| Formula | Symmetry | System | Theory | Remark | Result | experimental value |
|---|---|---|---|---|---|---|
| Sc₃IrAl₃Si₂ | P-62m | - | DFT (r2SCAN) | - | reflectance (450 nm) 50 %; reflectance (550 nm) 50 %; reflectance (633 nm) 49 %; reflectance (650 nm) 49 % | - |
| I41/amd WB(001) on Fm-3m ZrN(100), fit 2 | - | - | r2SCAN+rVV10 | - | work of separation 2.69 J/m²; shortest distance across 2.33 Å; contact potential 2.56 eV | - |
| GeIBr2 | C2/m | at 6 GPa | r2SCAN+D3(BJ) | without LO-TO splitting | top optical phonon 339 cm⁻¹ | - |
| Ba₂GaTaO₆ | Fm-3m | - | DFT (r2SCAN) | - | bulk over shear modulus 1.86; longitudinal sound speed 6.13 km/s; transverse sound speed 3.43 km/s; mean sound speed 3.82 km/s; Debye temperature 482 K; minimum lattice thermal conductivity 1.3 W/(m K) | - |
| ReRh₂ | Cmcm | - | DFT (r2SCAN) | - | volume 13.9 Å³ per atom | - |
| MgAl₂S₄ (magnesium thioaluminate) | Pnma | aluminum antisite on the sulfur site, multiplicity 4, Wyckoff letter c, fractional position 0.07, 0.25, 0.77 | r2SCAN with HSE06 band edges | further charges may be stable | emission width at 300 K (hole capture at charge +1) 0.51 eV | - |
| ordered W₀.₅Mo₀.₅Se₂ | Cmm2 | - | r2SCAN+rVV10 | - | electrons per atom (filled shells, W 5d) 5.0; band centre from the valence band top (filled shells, W 5d) -3.18 eV; electrons per atom (filled shells, Mo 4d) 5.3; band centre from the valence band top (filled shells, Mo 4d) -2.95 eV; electrons per atom (filled shells, Se 4p) 4.2; band centre from the valence band top (filled shells, Se 4p) -3.60 eV | - |
| ZnSeO₃ (zinc selenite) | Pbca | - | DFT (PBEsol) | - | energy of formation -1.13 eV per atom | ZnSeO3 (phase not stated): formation enthalpy = -155.9 kcal/mol (298 K) |
| Ca2Zn3GaAl4 | P-4m2 | - | DFT (r2SCAN) | metallic, and in good metals electrons carry most of the heat | bulk over shear modulus 1.69; longitudinal sound speed 5.49 km/s; transverse sound speed 3.16 km/s; mean sound speed 3.51 km/s; Debye temperature 389 K; minimum lattice thermal conductivity 0.91 W/(m K) | - |
| Ca₂RhZn₃Ge₄ | P-4m2 | - | DFT (r2SCAN) | - | mean Bader basin volume (Ca) 14.2 Å³; mean Bader basin volume (Rh) 21.5 Å³; mean Bader basin volume (Zn) 16.4 Å³; mean Bader basin volume (Ge) 22.0 Å³ | - |
| Sr₂SiSe₄ | P2₁/m | - | r2SCAN+rVV10 | - | elastic constant (C46) -2.2 GPa | - |
| TeSeO₄ | Ima2 | (100) in-plane biaxial strain of -3% | DFT (PBEsol) | - | hole mass (harmonic mean over directions) 1.187 m_e; energy relative to the unstrained cell 6.923 meV/atom; mean in-plane stress, positive in tension -2.254 GPa | - |
| Na₃LaTi₂Nb₂O₁₂ | C2 | - | DFT (r2SCAN) | - | electron mass (at 7° from c) 0.48 m_e; electron mass (at 7° from the normal to the bc plane) 0.54 m_e; electron mass (along b) 38 m_e | - |
| Pd₄Au₅ | Immm | - | DFT (r2SCAN) | - | volume 16.3 Å³ per atom | - |
| AuIn₂Ga | R3m | - | DFT (r2SCAN) | - | plasma frequency 7.48 eV; rms Fermi velocity 12.1 ×10⁵ m/s; resistivity times mean free path 10.9 ×10⁻¹⁶ Ω m²; lowest plasma frequency 7.18 eV; highest plasma frequency 8.06 eV; resistivity times mean free path along best axis 9.81 ×10⁻¹⁶ Ω m² | - |
| Cu₂MnHfS₄ | Pc | - | r2SCAN+rVV10 | - | energy above competing phases 7 meV/atom | - |
| NiGaSn | F-43m | - | DFT (r2SCAN) | - | shear modulus 46.5 GPa; Young's modulus 122 GPa; Poisson ratio 0.31; density 7.95 g/cm³; hydrostatic bulk modulus 109 GPa; universal anisotropy index 0.00 | - |
| P-4m2 AlInP2(100) [zincblende (110)] on P6/mmm Li3N(10-10) | - | - | r2SCAN+rVV10 | - | work of separation 1.46 J/m²; shortest distance across 1.83 Å; interface dipole 1.72 eV | - |
| Rb₃TaS₄ | Pnma | - | r2SCAN+rVV10 | - | energy of formation -1.50 eV per atom | - |
| Ba3Ga2SnO8 | P-3m1 | - | DFT (r2SCAN) | - | mean Bader basin volume (Ba) 23.4 Å³; mean Bader basin volume (Ga) 8.7 Å³; mean Bader basin volume (Sn) 9.6 Å³; mean Bader basin volume (O) 14.9 Å³ | - |
| Pt₂PdNi₄(11-20) surface | R3m | d_slab = 5.3 Å | r2SCAN+rVV10 | - | calculated band gap 0.00 eV | - |
| amorphous Si62Mg17Ba11Al10 oxynitride with 20% N | - | - | r2SCAN+rVV10 | a learned potential made the glass | density 3.11 g/cm³ | - |
| rutile HfO2 | P42/mnm | -1% biaxial strain in the (001) plane | PET-OMat-S (machine-learned potential) | - | energy relative to the unstrained cell 2.920 meV/atom; mean in-plane stress, positive in tension -3.720 GPa | - |
| La₃GaSn₆ | Cmmm | - | DFT (r2SCAN) | - | states at the Fermi level per eV per atom of its element (La 5d) 0.52; states at the Fermi level per eV per atom of its element (La 4f) 0.14; states at the Fermi level per eV per atom of its element (Ga 4s) 0.22; states at the Fermi level per eV per atom of its element (Ga 4p) 0.20; states at the Fermi level per eV per atom of its element (Sn 5s) 0.047; states at the Fermi level per eV per atom of its element (Sn 5p) 0.50 | - |
| ordered BeSiAs₁.₅P₀.₅ | C2 | lithium substitutional on beryllium, under the most favorable growth conditions for the defect | r2SCAN with HSE06 band edges | - | formation energy with Fermi level at valence band top (charge 0) 1.55 eV; formation energy with Fermi level at valence band top (charge -1) 1.60 eV | - |
| LaInGeSe₄ | P2₁ | - | r2SCAN+rVV10 | - | field gradient Vzz (La) -7.18 ×10²¹ V/m²; field gradient's asymmetry (La) 0.50; quadrupole coupling size (La) 35.7 MHz; highest NQR line (La) 7.46 MHz; field gradient Vzz (In) -4.07 ×10²¹ V/m²; field gradient's asymmetry (In) 0.51 | - |
| SrRhIrP₂ | P3₂21 | - | hybrid DFT (HSE06) | - | calculated least direct gap 0.62 eV | - |
| 36H-SiC | P3m1 | - | hybrid DFT (HSE06) | - | calculated band gap 2.72 eV | SiC (6H, P63mc): band gap = 3.02 eV (298 K) |
| F-43m InSb(110)/P6₃mc CdS(11-20) heterointerface | - | - | r2SCAN+rVV10 with HSE06 band edges | - | valence offset (film less substrate) 1.73 eV; conduction offset (film less substrate) -0.372 eV | - |
| CuTh₂(PO₄)₃ | C2/c | - | r2SCAN+SOC | - | valence spin splitting 0.00 meV; valence spin splitting coefficient α 0.00 eV Å; conduction spin splitting 0.00 meV; conduction spin splitting coefficient α 0.00 eV Å | - |
| TaMoO5 | C2/c | - | r2SCAN+U | - | bulk modulus 206 GPa | - |
| Mg₄Sb₂O | I4/mmm | - | DFT (PBEsol) | - | lowest optical phonon at the zone centre (negative if imaginary) 84.24 cm⁻¹ | - |